Computed values

Crystal; Symmetry; Case; Method; Remark; Formation energy with the Fermi level at midgap [eV]
LiCaYBr6; P-31c, #163; Mg atom occupying an Y lattice site, optimal growth conditions for forming the defect; r2SCAN+rVV10 with HSE06 band edges; further charges may be stable; 0.39
stannite CuZn2GaSe4; I-42m; F on Se's site, in the growth that favours it most; r2SCAN with HSE06 band edges; -; 1.63